RuCuZn in P4/nmm, No. 129 / DFT-r2SCAN / interband contribution to ε2 at 0.5 eV: 33 / interband contribution to ε2 at 0.75 eV: 31 / interband contribution to ε2 at 1 eV: 37 / interband contribution to ε2 at 1.25 eV: 43 / interband contribution to ε2 at 1.5 eV: 51 / interband contribution to ε2 at 2 eV: 35
PtGe in P63/mmc / DFT-r2SCAN / interband contribution to ε2 at 0.5 eV: 15 / interband contribution to ε2 at 0.75 eV: 17 / interband contribution to ε2 at 1 eV: 15 / interband contribution to ε2 at 1.25 eV: 15 / interband contribution to ε2 at 1.5 eV: 19 / interband contribution to ε2 at 2 eV: 15
Sc3PtC in Imma, No. 74 / DFT-r2SCAN / interband contribution to ε2 at 3 eV: 10 / interband contribution to ε2 at 5 eV: 8.7
Ca3Pd5Al2 in P4/mbm, No. 127 / DFT-r2SCAN / interband contribution to ε2 at 0.5 eV: 70 / interband contribution to ε2 at 0.75 eV: 45 / interband contribution to ε2 at 1 eV: 32 / interband contribution to ε2 at 1.25 eV: 19 / interband contribution to ε2 at 1.5 eV: 11 / interband contribution to ε2 at 2 eV: 6.9
Mg6ZnGa5 in Cmmm, No. 65 / DFT-r2SCAN / interband contribution to ε2 at 3 eV: 11 / interband contribution to ε2 at 5 eV: 2.0
MgZn6Ga6 in P6/mmm, No. 191 / DFT-r2SCAN / interband contribution to ε2 at 0.5 eV: 206 / interband contribution to ε2 at 0.75 eV: 160 / interband contribution to ε2 at 1 eV: 105 / interband contribution to ε2 at 1.25 eV: 81 / interband contribution to ε2 at 1.5 eV: 57 / interband contribution to ε2 at 2 eV: 27
LaCuAl4 in Cmcm, No. 63 / DFT-r2SCAN / interband contribution to ε2 at 0.5 eV: 70 / interband contribution to ε2 at 0.75 eV: 56 / interband contribution to ε2 at 1 eV: 44 / interband contribution to ε2 at 1.25 eV: 41 / interband contribution to ε2 at 1.5 eV: 32 / interband contribution to ε2 at 2 eV: 31
CaZn6Ga6 in Immm / DFT-r2SCAN / interband contribution to ε2 at 3 eV: 13 / interband contribution to ε2 at 5 eV: 2.6
Mn2TiAl in P4/mmm, No. 123 / DFT-r2SCAN / interband contribution to ε2 at 3 eV: 17 / interband contribution to ε2 at 5 eV: 11
La4Mg in R-3m, No. 166 / DFT-r2SCAN / interband contribution to ε2 at 0.5 eV: 94 / interband contribution to ε2 at 0.75 eV: 64 / interband contribution to ε2 at 1 eV: 47 / interband contribution to ε2 at 1.25 eV: 38 / interband contribution to ε2 at 1.5 eV: 35 / interband contribution to ε2 at 2 eV: 21
Mg5Zn4 in C2/m, No. 12 / DFT-r2SCAN / interband contribution to ε2 at 3 eV: 6.1 / interband contribution to ε2 at 5 eV: 1.4
Th2Ga in I4/mcm, No. 140 / DFT-r2SCAN / interband contribution to ε2 at 3 eV: 9.7 / interband contribution to ε2 at 5 eV: 5.2
Er3NiSi3 in C2/m / DFT-r2SCAN / interband contribution to ε2 at 0.5 eV: 46 / interband contribution to ε2 at 0.75 eV: 47 / interband contribution to ε2 at 1 eV: 27 / interband contribution to ε2 at 1.25 eV: 16 / interband contribution to ε2 at 1.5 eV: 14 / interband contribution to ε2 at 2 eV: 13
MgHfZr2 in P4/mmm, No. 123 / DFT-r2SCAN / interband contribution to ε2 at 0.5 eV: 43 / interband contribution to ε2 at 0.75 eV: 39 / interband contribution to ε2 at 1 eV: 44 / interband contribution to ε2 at 1.25 eV: 36 / interband contribution to ε2 at 1.5 eV: 36 / interband contribution to ε2 at 2 eV: 22
FeRuIrAl in F-43m / DFT-r2SCAN / interband contribution to ε2 at 0.5 eV: 26 / interband contribution to ε2 at 0.75 eV: 13 / interband contribution to ε2 at 1 eV: 16 / interband contribution to ε2 at 1.25 eV: 12 / interband contribution to ε2 at 1.5 eV: 11 / interband contribution to ε2 at 2 eV: 28
YNi3 in R-3m, No. 166 / DFT-r2SCAN / interband contribution to ε2 at 0.5 eV: 87 / interband contribution to ε2 at 0.75 eV: 66 / interband contribution to ε2 at 1 eV: 50 / interband contribution to ε2 at 1.25 eV: 37 / interband contribution to ε2 at 1.5 eV: 31 / interband contribution to ε2 at 2 eV: 23
LiSc2Mg5 in I4/mmm, No. 139 / DFT-r2SCAN / interband contribution to ε2 at 0.5 eV: 37 / interband contribution to ε2 at 0.75 eV: 32 / interband contribution to ε2 at 1 eV: 35 / interband contribution to ε2 at 1.25 eV: 21 / interband contribution to ε2 at 1.5 eV: 17 / interband contribution to ε2 at 2 eV: 16
ScNb2B4 in Immm, No. 71 / DFT-r2SCAN / interband contribution to ε2 at 3 eV: 16 / interband contribution to ε2 at 5 eV: 10
SrNi2Pt3 in P6/mmm, No. 191 / DFT-r2SCAN / interband contribution to ε2 at 3 eV: 9.5 / interband contribution to ε2 at 5 eV: 5.4
BaMgGa2Al2 in P-3m1, No. 164 / DFT-r2SCAN / interband contribution to ε2 at 0.5 eV: 59 / interband contribution to ε2 at 0.75 eV: 29 / interband contribution to ε2 at 1 eV: 18 / interband contribution to ε2 at 1.25 eV: 19 / interband contribution to ε2 at 1.5 eV: 24 / interband contribution to ε2 at 2 eV: 19
NbPt5 in Cmmm / DFT-r2SCAN / interband contribution to ε2 at 0.5 eV: 84 / interband contribution to ε2 at 0.75 eV: 41 / interband contribution to ε2 at 1 eV: 36 / interband contribution to ε2 at 1.25 eV: 36 / interband contribution to ε2 at 1.5 eV: 37 / interband contribution to ε2 at 2 eV: 37